Computed values

ScGaWO6 in No. 163, on the lattice of ScInWO6
functional: MACE-MPA-0+D3(BJ) (machine-learned potential)
softest optical mode frequency at q = 0 (negative if unstable): 58.25 cm^-1

1L-PtSSe/1L-Mo0.75W0.25Se2
functional: r²SCAN+rVV10
interlayer binding energy: 16.0 meV Å⁻²
interlayer distance: 3.53 Å
dipole-induced potential step at the interface: 0.0336 eV

CaIn2 in No. 74
functional: r2SCAN meta-GGA
EFG tensor eigenvalue Vzz for Ca: 0.32 ×10²¹ V/m²
electric field gradient asymmetry η at the calcium nucleus: 0.52
Ca quadrupolar coupling constant CQ (absolute value): 0.314 MHz
highest Ca NQR frequency: 0.065 MHz
EFG tensor eigenvalue Vzz for In: 3.39 ×10²¹ V/m²
electric field gradient asymmetry η at the indium nucleus: 0.49

Ca2Ni15Al2 in No. 166
functional: r2SCAN meta-GGA
cell volume per atom: 13 Å³/atom

ScFe2GeC in No. 63
functional: r2SCAN meta-GGA
maximum sphere-projected spin moment: 1.79 μB
energy by which the best altermagnetic configuration is favored over the best non-altermagnetic one: -155 meV per magnetic atom

RuAsP in No. 31, +3% biaxial strain in the (001) plane
functional: r2SCAN meta-GGA
a-axis lattice constant: 3.036 Å
lattice constant b: 5.441 Å
cell parameter along the c axis: 5.990 Å
calculated density: 6.947 g/cc
average distance from each atom to its closest neighbor: 2.372 Å
shortest Ru nearest-neighbour distance: 2.353 Å
lab value: unstrained RuAsP (loellingite, Pnnm): density 7.41 g/cm³ (298 K)

VCr8 in No. 139
functional: r2SCAN meta-GGA
relative change in magnetic moment per unit volumetric strain, (dM/M)/(dV/V): 1.69
bulk modulus: 117 GPa

LaPrZr2O7 in Imma
functional: HSE06 hybrid DFT
remark: 4f levels left out
calculated bandgap: 5.4 eV

LiBiPt2O4 in No. 129
functional: HSE06 hybrid DFT
calculated bandgap: 1.2 eV

Bi4O7 in No. 2
functional: MACE-MPA-0+D3(BJ) (machine-learned potential)
formation energy: -1.4 eV atom⁻¹

LaMgAg2 in No. 225
functional: r2SCAN meta-GGA
plasma frequency: 4.98 eV
rms Fermi velocity ⟨v_F²⟩^(1/2): 4.29 ×10⁵ m/s
ρ0λ product: 10.0 ×10⁻¹⁶ Ω m²

cubic perovskite barium metasilicate in No. 221
functional: MS2
effective mass of electrons: 0.22 mₑ

BaVO3 in No. 8
functional: r²SCAN+U
NN V–O separation: 1.81 Å
NN Ba–O separation: 2.83 Å

SrCaY2Au4Zn4 in No. 12
functional: HISS
remark: doubtful: the average over energy may be far from the value at the Fermi level itself, and can even change the other way
electronic density of states near the Fermi level (within about 0.4 eV): 0.500 states/eV per atom

AgVCl5 in C2/c
functional: HSE06 hybrid DFT
remark: the magnetic order is undecided
net magnetic moment μ: 0.1 Bohr magnetons per atom

Bi4FeS7 in No. 12, (010)-oriented surface, outermost layer Bi4FeS7, subsurface Bi4FeS7
functional: r2SCAN meta-GGA
on-site magnetic moment μ of the outermost Fe atoms: 3.28 μB